First-principles data

ordered Ga<sub>0.2</sub>Al<sub>0.8</sub>Sb (Cm, No. 8) / hybrid DFT (HSE06) / conventional cell volume (20 atoms) 585.5 Å³